Calculated properties

* BN/SnS vdW heterojunction: r²SCAN+rVV10 binding energy Eb 15.2 meV/Å², interlayer distance 3.52 Å, interlayer dipole step -0.261 eV
* PtTeS/HfSe2 vdW heterojunction: r²SCAN+rVV10 binding energy Eb 14.68 meV/Å², interlayer distance 3.296 Å, interlayer dipole step 0.132 eV
* Mo0.75W0.25Se2/WSTe vdW heterojunction: r²SCAN+rVV10 binding energy Eb 18.32 meV/Å², interlayer distance 3.73 Å, interlayer dipole step 0.136 eV
* Mo0.75W0.25Se2/MoTe2 vdW heterojunction: r²SCAN+rVV10 binding energy Eb 17.20 meV/Å², interlayer distance 3.72 Å, interlayer dipole step 0.036 eV
* ZrSe2 on HfSSe: r²SCAN+rVV10 binding energy Eb 13.9 meV/Å², interlayer distance 3.42 Å, interlayer dipole step 0.0250 eV
* CaI2/CdPSe3 vdW heterojunction: r²SCAN+rVV10 binding energy Eb 9.47 meV/Å², interlayer distance 3.71 Å, interlayer dipole step -0.0335 eV
* SnS/WTeS vdW heterojunction: r²SCAN+rVV10 binding energy Eb 19.53 meV/Å², interlayer distance 3.273 Å, interlayer dipole step -0.15 eV
* Bi2Te2Se on SnS2: r²SCAN+rVV10 binding energy Eb 13.0 meV/Å², interlayer distance 3.49 Å, interlayer dipole step -0.0909 eV
* LaOBr/WTeS vdW heterojunction: r²SCAN+rVV10 binding energy Eb 13.1 meV/Å², interlayer distance 3.42 Å, interlayer dipole step -0.0909 eV
* MoTeSe/MoSSe vdW heterojunction: r²SCAN+rVV10 binding energy Eb 17.50 meV/Å², interlayer distance 3.526 Å, interlayer dipole step 0.038 eV